Calculated properties

Formula	Space group	System	Theory	Remark	Length of lattice vector b [Å]	Lattice parameter c [Å]	Average nearest-neighbor distance [Å]	Shortest center-to-vertex distance in the Ag coordination polyhedron [Å]	Maximum first-shell Ag–neighbour separation r_max [Å]	Average lateral strain [%]
Ag3InGa2Se6	C2/m	+3% uniaxial strain along [100]	r²SCAN	doubtful: the cells may differ in a second way, such as a distortion that only some of them made, so their differences needn't come from the stated change	11.38	6.872	2.625	2.636	3.007	-0.628